First-principles data

With r2SCAN+rVV10, we obtain for TlSmSe2 (space group R-3m) a bulk-to-shear modulus ratio of 1.73, a longitudinal speed of sound of 3.30 km s⁻¹, a shear wave velocity of 1.89 km s⁻¹, a mean sound speed of 2.10 km s⁻¹, a Θ_D of 202 K and a theoretical minimum κ_L of 0.41 W m-1 K-1.
Calculations on trigonal AgTaMoO₆ (space group P3̄1c) with DFT (r2SCAN) yield a bulk-to-shear modulus ratio of 3.00, a longitudinal speed of sound of 4.23 km s⁻¹, a shear wave velocity of 2.03 km s⁻¹, a mean sound speed of 2.28 km s⁻¹, a Θ_D of 289 K and a theoretical minimum κ_L of 0.84 W m-1 K-1.
Calculations on rhombohedral CaTi(SO₄)₃ (space group R3c) with DFT (r2SCAN) yield a bulk-to-shear modulus ratio of 2.55, a longitudinal speed of sound of 6.18 km s⁻¹, a shear wave velocity of 3.13 km s⁻¹, a mean sound speed of 3.51 km s⁻¹, a Θ_D of 428 K and a theoretical minimum κ_L of 1.2 W m-1 K-1.
Calculations on tetragonal BaNiGe₃ (space group I4mm) with DFT (r2SCAN) (remark: metallic, and in good metals electrons carry most of the heat) yield a bulk-to-shear modulus ratio of 1.65, a longitudinal speed of sound of 4.52 km s⁻¹, a shear wave velocity of 2.61 km s⁻¹, a mean sound speed of 2.90 km s⁻¹, a Θ_D of 317 K and a theoretical minimum κ_L of 0.73 W m-1 K-1.
Calculations on rhombohedral ScHf₂Ru₄Al (space group R3̄m) with DFT (r2SCAN) (remark: metallic, and in good metals electrons carry most of the heat) yield a bulk-to-shear modulus ratio of 2.29, a longitudinal speed of sound of 5.31 km s⁻¹, a shear wave velocity of 2.79 km s⁻¹, a mean sound speed of 3.12 km s⁻¹, a Θ_D of 370 K and a theoretical minimum κ_L of 0.96 W m-1 K-1.
Calculations on MgIrPdGa (space group Pmmm) with DFT (r2SCAN) (remark: metallic, and in good metals electrons carry most of the heat) yield a bulk-to-shear modulus ratio of 3.42, a longitudinal speed of sound of 4.57 km s⁻¹, a shear wave velocity of 2.10 km s⁻¹, a mean sound speed of 2.36 km s⁻¹, a Θ_D of 289 K and a theoretical minimum κ_L of 0.82 W m-1 K-1.
Calculations on tetragonal Mg₄IrAu₃ (space group P4/mmm) with DFT (r2SCAN) (remark: metallic, and in good metals electrons carry most of the heat) yield a bulk-to-shear modulus ratio of 2.26, a longitudinal speed of sound of 3.91 km s⁻¹, a shear wave velocity of 2.06 km s⁻¹, a mean sound speed of 2.31 km s⁻¹, a Θ_D of 269 K and a theoretical minimum κ_L of 0.68 W m-1 K-1.
With DFT (r2SCAN), we obtain for orthorhombic CaTi₂O₂(PO₄)₂ (space group Fdd2) a bulk-to-shear modulus ratio of 1.71, a longitudinal speed of sound of 7.85 km s⁻¹, a shear wave velocity of 4.50 km s⁻¹, a mean sound speed of 5.00 km s⁻¹, a Θ_D of 661 K and a theoretical minimum κ_L of 1.9 W m-1 K-1.
Calculations on rhombohedral Zr₂Co₃Pt (space group R3̄m) with DFT (r2SCAN) (remark: metallic, and in good metals electrons carry most of the heat) yield a bulk-to-shear modulus ratio of 2.19, a longitudinal speed of sound of 5.18 km s⁻¹, a shear wave velocity of 2.76 km s⁻¹, a mean sound speed of 3.08 km s⁻¹, a Θ_D of 372 K and a theoretical minimum κ_L of 0.98 W m-1 K-1.
Calculations on triclinic Cu₃Ag (space group P1̄) with DFT (r2SCAN) (remark: metallic, and in good metals electrons carry most of the heat) yield a bulk-to-shear modulus ratio of 3.89, a longitudinal speed of sound of 4.45 km s⁻¹, a shear wave velocity of 1.95 km s⁻¹, a mean sound speed of 2.20 km s⁻¹, a Θ_D of 279 K and a theoretical minimum κ_L of 0.84 W m-1 K-1.
With DFT (r2SCAN), we obtain for orthorhombic Sc₇Al₃ (space group Immm) (remark: metallic, and in good metals electrons carry most of the heat) a bulk-to-shear modulus ratio of 1.61, a longitudinal speed of sound of 6.50 km s⁻¹, a shear wave velocity of 3.79 km s⁻¹, a mean sound speed of 4.21 km s⁻¹, a Θ_D of 450 K and a theoretical minimum κ_L of 1.0 W m-1 K-1.
With DFT (r2SCAN), we obtain for tetragonal Au₃Cd₅ (space group I4/mcm) (remark: metallic, and in good metals electrons carry most of the heat) a bulk-to-shear modulus ratio of 3.40, a longitudinal speed of sound of 3.18 km s⁻¹, a shear wave velocity of 1.46 km s⁻¹, a mean sound speed of 1.65 km s⁻¹, a Θ_D of 181 K and a theoretical minimum κ_L of 0.46 W m-1 K-1.
Calculations on Bi5Cu2O12 (space group C2/m) with DFT (r2SCAN) (remark: metallic, and in good metals electrons carry most of the heat) yield a bulk-to-shear modulus ratio of 2.85, a longitudinal speed of sound of 4.71 km s⁻¹, a shear wave velocity of 2.30 km s⁻¹, a mean sound speed of 2.59 km s⁻¹, a Θ_D of 324 K and a theoretical minimum κ_L of 0.92 W m-1 K-1.
Calculations on triclinic CaHPO₄ (space group P1) with DFT (r2SCAN) yield a bulk-to-shear modulus ratio of 1.87, a longitudinal speed of sound of 6.84 km s⁻¹, a shear wave velocity of 3.82 km s⁻¹, a mean sound speed of 4.26 km s⁻¹, a Θ_D of 569 K and a theoretical minimum κ_L of 1.6 W m-1 K-1.
Calculations on orthorhombic Nb₅Ru (space group Cmmm) with DFT (r2SCAN) (remark: metallic, and in good metals electrons carry most of the heat) yield a bulk-to-shear modulus ratio of 3.24, a longitudinal speed of sound of 5.57 km s⁻¹, a shear wave velocity of 2.60 km s⁻¹, a mean sound speed of 2.93 km s⁻¹, a Θ_D of 338 K and a theoretical minimum κ_L of 0.90 W m-1 K-1.
Calculations on VNi5In (space group P4/mmm) with DFT (r2SCAN) (remark: metallic, and in good metals electrons carry most of the heat) yield a bulk-to-shear modulus ratio of 2.30, a longitudinal speed of sound of 5.51 km s⁻¹, a shear wave velocity of 2.89 km s⁻¹, a mean sound speed of 3.23 km s⁻¹, a Θ_D of 410 K and a theoretical minimum κ_L of 1.1 W m-1 K-1.
Calculations on tetragonal TaMn₂FeC (space group P4/mmm) with DFT (r2SCAN) (remark: metallic, and in good metals electrons carry most of the heat) yield a bulk-to-shear modulus ratio of 1.55, a longitudinal speed of sound of 6.21 km s⁻¹, a shear wave velocity of 3.66 km s⁻¹, a mean sound speed of 4.06 km s⁻¹, a Θ_D of 540 K and a theoretical minimum κ_L of 1.5 W m-1 K-1.
Calculations on CaPt2InGe (space group P4/nmm) with DFT (r2SCAN) (remark: metallic, and in good metals electrons carry most of the heat) yield a bulk-to-shear modulus ratio of 5.21, a longitudinal speed of sound of 3.62 km s⁻¹, a shear wave velocity of 1.41 km s⁻¹, a mean sound speed of 1.60 km s⁻¹, a Θ_D of 175 K and a theoretical minimum κ_L of 0.48 W m-1 K-1.
With DFT (r2SCAN), we obtain for orthorhombic NaCdPO₄ (space group Pnma) a bulk-to-shear modulus ratio of 2.33, a longitudinal speed of sound of 5.66 km s⁻¹, a shear wave velocity of 2.96 km s⁻¹, a mean sound speed of 3.31 km s⁻¹, a Θ_D of 422 K and a theoretical minimum κ_L of 1.2 W m-1 K-1.
With DFT (r2SCAN), we obtain for monoclinic RbLuP₂O₇ (space group P2₁/c) a bulk-to-shear modulus ratio of 1.41, a longitudinal speed of sound of 4.28 km s⁻¹, a shear wave velocity of 2.59 km s⁻¹, a mean sound speed of 2.86 km s⁻¹, a Θ_D of 340 K and a theoretical minimum κ_L of 0.84 W m-1 K-1.
With DFT (r2SCAN), we obtain for tetragonal LaZrCo (space group P4/nmm) (remark: metallic, and in good metals electrons carry most of the heat) a bulk-to-shear modulus ratio of 3.00, a longitudinal speed of sound of 4.07 km s⁻¹, a shear wave velocity of 1.96 km s⁻¹, a mean sound speed of 2.20 km s⁻¹, a Θ_D of 233 K and a theoretical minimum κ_L of 0.56 W m-1 K-1.
With DFT (r2SCAN), we obtain for monoclinic BaPdIn (space group C2/m) (remark: metallic, and in good metals electrons carry most of the heat) a bulk-to-shear modulus ratio of 2.00, a longitudinal speed of sound of 2.83 km s⁻¹, a shear wave velocity of 1.55 km s⁻¹, a mean sound speed of 1.73 km s⁻¹, a Θ_D of 167 K and a theoretical minimum κ_L of 0.35 W m-1 K-1.
Calculations on NaMo2O2(PO4)(P2O7) (space group P21/c) with r2SCAN+U yield a bulk-to-shear modulus ratio of 1.61, a longitudinal speed of sound of 5.54 km s⁻¹, a shear wave velocity of 3.23 km s⁻¹, a mean sound speed of 3.58 km s⁻¹, a Θ_D of 452 K and a theoretical minimum κ_L of 1.2 W m-1 K-1.
With DFT (r2SCAN), we obtain for hexagonal Sr₃ZnAl₃Ge₂ (space group P6̄2m) (remark: metallic, and in good metals electrons carry most of the heat) a bulk-to-shear modulus ratio of 1.68, a longitudinal speed of sound of 4.62 km s⁻¹, a shear wave velocity of 2.66 km s⁻¹, a mean sound speed of 2.95 km s⁻¹, a Θ_D of 306 K and a theoretical minimum κ_L of 0.67 W m-1 K-1.